Within GGA-PBEsol, GaAlIn2As3Sb in No. 25 is found to have a conventional cell volume of 214.1 Å³, a number of formula units Z of 1 and a volume per atom of 26.76 Å³.

Within optB86b-vdW, the sodium zinc phosphide NaZnP in No. 62 is found to have a conventional cell volume (12 atoms) of 211.6 Å³.

the Ti-Nb-Mn compound Ti5NbMn4 in No. 123 was studied in r²SCAN, where its conventional cell volume equals 144.2 Å³, its number of atoms in the cell equals 10 and its volume per atom equals 14.42 Å³.

Within AM05, the copper zinc bromide Cu2ZnBr4 in No. 111 is found to have a conventional cell volume (7 atoms) of 178.9 Å³.

Within r²SCAN, the zinc indium aluminum selenide ZnInAlSe4 in No. 82 is found to have a conventional cell volume (Z = 2) of 364.1 Å³.

Within MACE-MPA-0 (machine-learned potential), tetragonal CsO2 is found to have a conventional cell volume of 146.4 Å³ and a number of atoms in the cell of 6.

the indium aluminum gallium nitride In3Al2GaN6 in No. 8 was studied in GGA-PBEsol, where its conventional cell volume equals 311.5 Å³, its number of formula units Z equals 2 and its volume per atom equals 12.98 Å³.

Within r²SCAN, Sc8CrCo15 in R-3m is found to have a conventional cell volume (hexagonal axes) of 999.4 Å³ and a number of formula units Z of 3.